trigonal TiSn2S6 (P-31m, no. 162); r²SCAN+rVV10; unit cell volume 199.0 Å³; number of atoms in the cell 9; volume per atom 22.11 Å³